Cs₂Ba(TeO₃)₂ (space group R-3m, no. 166) / hybrid DFT (HSE06) / computed energy gap 4.7 eV
half-Heusler YNiBi, +1.5% biaxial strain in the (001) plane / hybrid DFT (HSE06) / computed energy gap 0.2 eV